Rb₈H₃Cl₄F [R3̄m] by r2SCAN+rVV10 → E_above_hull 21 meV/atom, atomisation energy per atom 2.83 eV/atom, crystal density 2.94 g/cm³
GaTeSe₂ [Pm] by r2SCAN+rVV10 → E_above_hull 97 meV/atom, atomisation energy per atom 3.08 eV/atom, crystal density 5.08 g/cm³, formation energy with SOC -0.344 eV/atom
ZnNiSnF₆ [P312] by r2SCAN+U → E_above_hull 50 meV/atom, crystal density 4.75 g/cm³, formation energy with SOC -2.390 eV/atom
Rb₂ZrS₄ [Pbca] by r2SCAN+rVV10 → E_above_hull 0.0 meV/atom, atomisation energy per atom 4.38 eV/atom, crystal density 3.35 g/cm³